Al in R-3m by LDA -> DOS within ~0.4 eV of E_F 0.243 states/eV per atom
AlB2-type TiB2 in P6/mmm by MS2 -> DOS within ~0.4 eV of E_F 0.133 states/eV per atom